- In3GaSb4 in I-42m: MS1 cell volume V 1073 Å³, number of formula units Z 4, volume per atom 33.54 Å³
- Mg6RhIn in R-3m: r²SCAN cell volume V (hexagonal axes) 464.4 Å³, number of atoms in the cell 24
- Pt9MgAl2 in P-3m1: SCAN+rVV10 cell volume V 170.3 Å³, number of formula units Z 1, volume per atom 14.19 Å³
- InSb3Se2Te4 in Cm: PBE+D3(BJ) cell volume V 585.8 Å³, number of formula units Z 2, volume per atom 29.29 Å³
- zincblende BeSe: GGA-PBEsol cell volume V (8 atoms) 135.0 Å³
- ordered Cs0.5Na0.5AgCl2 in I222: r2SCAN+rVV10 cell volume V 457.3 Å³, number of atoms in the cell 16, volume per atom 28.58 Å³
- Sr2Pd3 in Cmce: MACE-MPA-0 (machine-learned potential) cell volume V 485.6 Å³, number of atoms in the cell 20, volume per atom 24.28 Å³
- Cu4Zn3Ga in P4/mmm: r²SCAN cell volume V 100.7 Å³, number of formula units Z 1, volume per atom 12.59 Å³
- YAgAl4Ge2 in R-3m: r²SCAN cell volume V (hexagonal axes, 24 atoms) 476.4 Å³, volume per atom 19.85 Å³
- La5Ir2Sn2 in Cmce: r²SCAN cell volume V (36 atoms) 1072 Å³, volume per atom 29.78 Å³
- GeSbTe3 in R3m: LDA cell volume V (hexagonal axes) 433.0 Å³, number of formula units Z 3
- Sc2PbSi in Pmn21: GGA-PBE cell volume V 176.5 Å³, number of atoms in the cell 8
- HfO2 in R-3: r²SCAN cell volume V (hexagonal axes, Z = 18) 667.4 Å³
- scheelite ZrGeO4: PET-OMat-S (machine-learned potential) cell volume V 258.1 Å³, number of formula units Z 4, volume per atom 10.75 Å³
- NbTa2W8 in C2/m: r²SCAN cell volume V 360.1 Å³, number of atoms in the cell 22
- Pt2BeGa in Fm-3m: r²SCAN cell volume V (Z = 4) 212.3 Å³
- KGaSe3 in Cmc2_1: GGA-PBEsol cell volume V (20 atoms) 535.9 Å³
- CuAu-type InGaP2: GGA-PBE cell volume V 94.85 Å³, number of formula units Z 1, volume per atom 23.71 Å³
- ordered AlAs0.875Sb0.125 in I-42m: r²SCAN cell volume V 756.1 Å³, number of atoms in the cell 32, volume per atom 23.63 Å³
- TiTa3Si2 in Fmm2: GGA-PBEsol cell volume V (Z = 4) 374.9 Å³
- MnBr4 in C2/c: r2SCAN+U+rVV10 cell volume V 547.8 Å³, number of atoms in the cell 20
- In2S3 in I4_1md: r2SCAN+rVV10 cell volume V 596.4 Å³, number of formula units Z 4
- Y6GaS4 in Cmcm: GGA-PBEsol cell volume V 973.3 Å³, number of formula units Z 4
- ordered Cs0.5Rb0.5HCl2 in I422: HSE cell volume V 469.3 Å³, number of atoms in the cell 16